First-principles data

formula, symmetry, method, ρ(300 K) for 8 nm × 8 nm wire [uOhm cm]
Bi3Sb6Sn, R3m, PBEsol, 48.3